Compound, Space group, Method, Remark, Result
diamond cubic Sn, -, PBEsol, -, volume of the conventional unit cell (8 atoms) 277.5 Å³
Ag3AsS4, I-42m, LDA, -, volume of the conventional unit cell 339.2 Å³; number of atoms in the cell 16; volume per atom 21.20 Å³
CsAgTe, P63/mmc, r2SCAN, -, volume of the conventional unit cell (Z = 2) 227.0 Å³
SiSe2, P4_2/mnm, r2SCAN, -, volume of the conventional unit cell (6 atoms) 132.4 Å³; volume per atom 22.07 Å³
AlNi6Mn5, Immm, MACE-MPA-0 (machine-learned potential), -, volume of the conventional unit cell (24 atoms) 300.0 Å³; volume per atom 12.50 Å³
NbHfSr2O6, P4/mmm, PBEsol, -, volume of the conventional unit cell 133.6 Å³; number of formula units Z 1
2H-WTe2, -, LDA, -, volume of the conventional unit cell 145.3 Å³; number of formula units Z 2
spinel Fe2GeO4, -, HSE06, -, volume of the conventional unit cell (56 atoms) 597.0 Å³
Sr2CeOsO6, P21/c, r2SCAN, -, volume of the conventional unit cell 284.0 Å³; number of formula units Z 2
MoHfCa2O6, P2_1/c, r²SCAN+U, -, volume of the conventional unit cell 247.2 Å³; number of atoms in the cell 20
Zn2SrSb2, P-3m1, r²SCAN+rVV10, -, volume of the conventional unit cell (Z = 1) 133.9 Å³; volume per atom 26.79 Å³
CoBa2HgO4, P4/mmm, PET-OMat-S (machine-learned potential), -, volume of the conventional unit cell (8 atoms) 154.2 Å³
Nb2ZrHf3N6, P3m1, PET-OMat-S (machine-learned potential), -, volume of the conventional unit cell (12 atoms) 138.5 Å³; volume per atom 11.54 Å³
TaNi2, I4/mmm, MACE-MPA-0 (machine-learned potential), -, volume of the conventional unit cell (6 atoms) 80.31 Å³
zinc blende TiC, -, PET-OMat-S (machine-learned potential), -, volume of the conventional unit cell (Z = 4) 106.2 Å³
CdRb3KP2, R3m, PBEsol, -, volume of the conventional unit cell (hexagonal axes) 802.0 Å³; number of atoms in the cell 21
BeTe, Fm-3m, OFR2, -, volume of the conventional unit cell (8 atoms) 152.0 Å³
LaAuO3, Ama2, HSE06, -, volume of the conventional unit cell 301.8 Å³; number of formula units Z 4
Cd2Be2Se3Te, Pm, optB88-vdW, -, volume of the conventional unit cell 195.5 Å³; number of formula units Z 1
Zn3Cd3S4Te2, P3m1, HSE06, -, volume of the conventional unit cell (Z = 1) 307.7 Å³
Ir5AuS8, F-43m, r2SCAN, -, volume of the conventional unit cell (Z = 4) 990.1 Å³
PtPd3Y2Ge4, P-4m2, r2SCAN, -, volume of the conventional unit cell 183.3 Å³; number of atoms in the cell 10
Cr4V2C3N3, P3m1, PBEsol, -, volume of the conventional unit cell 97.76 Å³; number of formula units Z 1; volume per atom 8.146 Å³
K3Mn2NiO6, P-1, PBE+U, -, volume of the conventional unit cell (Z = 2) 389.8 Å³
PdNiFe2Te8, C2/m, PBEsol, -, volume of the conventional unit cell (Z = 2) 536.6 Å³; volume per atom 22.36 Å³
C10H16N4Se3, P2_1, r²SCAN+rVV10, -, volume of the conventional unit cell (Z = 2) 678.5 Å³
Be2VC2, P-3m1, r2SCAN, -, volume of the conventional unit cell 38.25 Å³; number of formula units Z 1
MnB2, P6/mmm, LDA, not the ground state, volume of the conventional unit cell (Z = 1) 21.35 Å³
ScGeSe, P4/nmm, r²SCAN+rVV10, -, volume of the conventional unit cell 116.3 Å³; number of formula units Z 2
GeZr4S3Se7, P3m1, optB88-vdW, -, volume of the conventional unit cell 371.0 Å³; number of atoms in the cell 15
LaClBrI, R3m, r²SCAN+D3(BJ), -, volume of the conventional unit cell (hexagonal axes) 416.7 Å³; number of formula units Z 3
AlInPAs, P3m1, GFN1-xTB (tight binding), -, volume of the conventional unit cell 94.99 Å³; number of formula units Z 1; volume per atom 23.75 Å³